Values from experiment

Mo3Al2C (P4132, polycrystal, β-Mn type) | lab-measured | Sommerfeld coefficient 18 mJ/(mol K²)
Ti0.5Pd0.36Fe0.14 (martensite) | lab-measured | Sommerfeld coefficient 4.5 mJ/(mol K²)
Pt (Fm-3m, fcc) | lab-measured | Sommerfeld coefficient 6.69 mJ/(mol K²)
Au | lab-measured | Sommerfeld coefficient 0.69 mJ/(mol K²)
Au | lab-measured | Sommerfeld coefficient 0.73 mJ/(mol K²)
YbNiSn | lab-measured | Sommerfeld coefficient 300 mJ/(mol K²)
Fe2B | lab-measured | Sommerfeld coefficient 10.641 mJ/(mol K²)
CeIrSi3 (ambient pressure) | lab-measured | Sommerfeld coefficient 120 mJ/(mol K²)
CePt4Ge12 (Im-3, filled skutterudite) | lab-measured | Sommerfeld coefficient 105.1 mJ/(mol K²)
CePdAl (in 12 T along c, 4f part, extrapolated to 0 K) | lab-measured | Sommerfeld coefficient 57 mJ/(mol K²)
As | lab-measured | Sommerfeld coefficient 0.192 mJ/(mol K²)
Ru2Ge3 (room-temperature modification, 1.5 to 5 K) | lab-measured | Sommerfeld coefficient 0.145 mJ/(mol K²)